Simulation summary

| compound | symmetry | theory | result | measured |
|---|---|---|---|---|
| Ac2UAs2N2 | C2/m | DFT-r2SCAN | hole effective mass m_h* at 8° from [001] 0.78 m0; hole effective mass along the b axis 4.6 m0; hole effective mass at 8° from the normal to the bc plane 5.0 m0 | - |
| ZnMn4F10 | R-3m | r2SCAN+U | in-plane (ab) hole effective mass 6.4 m0 | - |
| monoclinic Cu₂TiS₃ | #11 | r2SCAN+rVV10 | hole effective mass along the b axis 0.46 m0; hole mass m_h at 6 degrees from [101] 17 m0; m_h* (24° from a) 36 m0 | - |
| orthorhombic NaPa₂WO₈ | #65 | DFT-r2SCAN | hole effective mass along a 4.4 m0; c-axis hole mass m_h,c 19 m0; hole effective mass along the b axis 27 m0 | - |
| C8H8BrNO | P-1 | r2SCAN+rVV10 | hole effective mass at 20° from the normal to the bc plane 12 m0; hole mass m_h at 15 degrees from [011] 30 m0 | - |
| rutile TiO2 | P42/mnm | DFT-r2SCAN | in-plane (ab) hole effective mass 1.9 m0; c-axis hole mass m_h,c 2.8 m0 | TiO2 (anatase, I41/amd): hole mass = 0.8 m_e (298 K) |
| triclinic C₇H₁₀I₂N₂OSe | #2 | r2SCAN+rVV10 | hole mass m_h at 7 degrees from [11̄0] 2.8 m0; hole mass m_h at 17 degrees from [110] 11 m0; hole mass 8° off the ab-plane normal 35 m0 | - |
| CoMn5(PO4)6 | P1 | r2SCAN+U | hole mass 16° off the ab-plane normal 2.1 m0; hole mass m_h at 6 degrees from [111] 4.6 m0; hole mass m_h at 6 degrees from [11̄0] 30 m0 | - |
| C13H21NO3 | P21 | r2SCAN+rVV10 | hole effective mass along the b axis 4.1 m0; hole mass m_h at 10 degrees from [101] 15 m0 | - |
| C14H20BN | P21/m | r2SCAN+rVV10 | hole effective mass along the b axis 0.87 m0; m_h* (21° from a) 22 m0 | - |
| triclinic CoSb₂O₃Cl₂ | #2 | r2SCAN+U+rVV10 | hole mass m_h at 23 degrees from [101̄] 1.1 m0; hole mass m_h at 10 degrees from [11̄1] 3.3 m0; hole mass m_h at 24 degrees from [011] 6.2 m0 | - |
| monoclinic RbB₃N₂H₁₂ | #14 | DFT-r2SCAN | hole effective mass along the b axis 7.4 m0; hole effective mass at 14° from the normal to the bc plane 21 m0 | - |
| monoclinic SrAlF₅ | #14 | DFT-r2SCAN | m_h* perpendicular to that direction 30 m0 | - |
| monoclinic LiNbSiO₅ | #15 | DFT-r2SCAN | hole effective mass at 3° from the normal to the bc plane 1.9 m0; hole effective mass m_h* at 3° from [001] 4.1 m0; hole effective mass along the b axis 6.6 m0 | - |
| trigonal ZnSnF₆ | #163 | DFT-r2SCAN | in-plane (ab) hole effective mass 7.7 m0; c-axis hole mass m_h,c 3.1 m0 | - |
| Ba3CaO4 | Amm2 | DFT-r2SCAN | hole effective mass along a 0.39 m0; hole effective mass along the b axis 5.0 m0; c-axis hole mass m_h,c 5.1 m0 | - |
| Rb2Ga2Se3 | C2/m | r2SCAN+rVV10 | hole effective mass m_h* normal to the (001) plane 0.31 m0; hole effective mass along the b axis 2.0 m0; hole effective mass along a 2.1 m0 | - |
| trigonal La₂TeS₂ | #164 | r2SCAN+rVV10 | in-plane (ab) hole effective mass 0.84 m0; c-axis hole mass m_h,c 0.58 m0 | - |
| triclinic C₁₈H₁₄ClP | #2 | r2SCAN+rVV10 | hole mass m_h at 12 degrees from [11̄0] 10 m0; hole mass m_h at 19 degrees from [110] 22 m0; hole effective mass m_h* at 10° from [001] 31 m0 | - |
| monoclinic AgGaSeS | #9 | DFT-r2SCAN | hole effective mass at 21° from the normal to the bc plane 0.34 m0; hole effective mass along the b axis 1.1 m0; hole effective mass m_h* at 21° from [001] 1.6 m0 | - |
| Li2Ca2P6O18·8H2O | P-1 | DFT-r2SCAN | hole effective mass at 18° from the normal to the ac plane 16 m0 | - |
| MnPaSbO6 | P-31c | r2SCAN+U | in-plane (ab) hole effective mass 3.2 m0 | - |
| tetragonal Zn₂SnSiP₄ | #82 | DFT-r2SCAN | in-plane (ab) hole effective mass 0.46 m0; c-axis hole mass m_h,c 0.45 m0 | - |
| monoclinic HfZr₂S₆ | #12 | r2SCAN+rVV10 | effective mass of holes in the [101̄] direction 0.34 m0; m_h* perpendicular to that direction 2.7 m0 | - |
| orthorhombic Mn₂(PO₄)Cl | #33 | r2SCAN+U | hole effective mass along the b axis 16 m0; hole effective mass along a 27 m0; c-axis hole mass m_h,c 28 m0 | - |
| tetragonal LiCr₂PaO₈ | #119 | DFT-r2SCAN | in-plane (ab) hole effective mass 7.3 m0; c-axis hole mass m_h,c 16 m0 | - |
| tetragonal ordered BeSe₀.₅S₀.₅ | #115 | DFT-r2SCAN | in-plane (ab) hole effective mass 0.51 m0; c-axis hole mass m_h,c 0.67 m0 | - |
| monoclinic YPSe₄ | #14 | r2SCAN+rVV10 | hole effective mass along the b axis 0.87 m0; hole effective mass m_h* at 16° from [001] 1.5 m0; hole effective mass at 16° from the normal to the bc plane 4.8 m0 | - |
| monoclinic Li₄RhNbO₆ | #5 | DFT-r2SCAN | hole mass m_h at 2 degrees from [101] 3.8 m0; effective mass of holes in the [101̄] direction 4.0 m0; hole effective mass along the b axis 5.9 m0 | - |
| monoclinic Na₂Si₂O₅ | #14 | DFT-r2SCAN | hole effective mass at 2° from the normal to the bc plane 9.2 m0; hole effective mass m_h* at 2° from [001] 14 m0; hole effective mass along the b axis 15 m0 | - |
| RbSr2IrO5 | Immm | DFT-r2SCAN | hole effective mass along a 1.1 m0; hole effective mass along the b axis 26 m0; c-axis hole mass m_h,c 28 m0 | - |
| monoclinic C₁₄H₁₀N₂OS | #7 | r2SCAN+rVV10 | hole effective mass along the b axis 0.85 m0; hole effective mass at 17° from the normal to the bc plane 1.3 m0 | - |